[r²SCAN] tetragonal HfZn2Si (hafnium zinc silicide) (P4/mmm, No. 123): zz component of the Hf electric-field-gradient tensor in its principal axis system = -2.34 ×10²¹ V/m², hafnium electric field gradient (EFG) asymmetry parameter = 0.00, size of the Hf NMR quadrupolar coupling C_Q = 191 MHz, highest-frequency Hf NQR line = 40.8 MHz, zz component of the Zn electric-field-gradient tensor in its principal axis system = 4.68 ×10²¹ V/m², zinc electric field gradient (EFG) asymmetry parameter = 0.94
[HSE06] matlockite-type PbFBr: calculated band gap E_g = 3.60 eV
[r²SCAN] Zr13Bi3 (Amm2): ⟨V_Bader⟩(Zr) = 21.6 Å^3, ⟨V_Bader⟩(Bi) = 32.0 Å^3
[r²SCAN] cubic Cu-Al compound CuAl7 (Fm-3m, No. 225): G-modulus = 52.9 GPa, Young modulus = 135 GPa, Poisson's ratio ν = 0.27, theoretical density = 3.43 g/cm³, modulus of hydrostatic compression = 99.4 GPa, universal anisotropy factor A_U = 0.20
[r²SCAN] tetragonal AlS (aluminum monosulfide) (I4/mmm, No. 139): volume = 17.3 A^3/atom
[mBEEF] hexagonal V-Ir-Rh compound VIrRh (P6_3/mmc, No. 194): formation enthalpy = -0.47 eV/atom
[r²SCAN] hexagonal AgHgGa2O4 (silver mercury gallium oxide) (P-6m2, No. 187): volume = 12.6 A^3/atom
[r²SCAN] tetragonal YbFe2Si2 (ytterbium iron silicide) (I4/mmm, No. 139): density of states at the Fermi energy including spin-orbit interaction = 1.45 per eV per atom
[r²SCAN] cubic V-Fe compound V3Fe5 (Im-3m, No. 229): magnetization = 0.79 T, spin polarization ratio at the Fermi level = 43 %
[HSE06] orthorhombic bismuth selenide: calculated minimum direct band gap = 1.53 eV, calculated band-gap energy (incl. SOC) = 0.99 eV, calculated SOC-corrected minimum direct gap = 0.99 eV; vs measured: Bi2Se3 (phase not stated): band gap = 0.3 eV (bulk, approximate); Bi2Se3 (tetradymite, R-3m): band gap = 0.27 eV (298 K)
[r²SCAN] monoclinic Ca2B2O5 (calcium pyroborate) (P2_1/c, No. 14), at 600 K: third- to second-order force ratio F_3/F_2 in percent at classical thermal displacements = 19, 100 × τ_4ph⁻¹/τ_total⁻¹ for heat-carrying modes = 25, percentage contribution of tunneling to thermal conductivity = 35
[r²SCAN] monoclinic HfNb5C4 (hafnium niobium carbide) (C2/m, No. 12), (100) surface plane: surface energy σ = 2.26 J/m^2
[r2SCAN with HSE06 band edges] WIr on In2AsP(001) (remark: this method failed its lab check): barrier height Φ_Bn = 0.16 eV, barrier height Φ_Bp = 0.59 eV
[r²SCAN] monoclinic S2 Se2 Sn7 Te3 (C2/m, No. 12), +3% uniaxial strain along [100]: volume = 29.4 A^3/atom
[r²SCAN] orthorhombic Ta2O5 (tantalum pentoxide) (Pmma, No. 51): formation enthalpy = -3.05 eV/atom; vs measured: Ta2O5 (β, orthorhombic): formation enthalpy = -2045.3 kJ/mol, or -3.0283 eV/atom
[r²SCAN] monoclinic Nb4V2Ga3N3 (niobium vanadium gallium nitride) (C2/c, No. 15): N(E_F) = 0.42 per eV per atom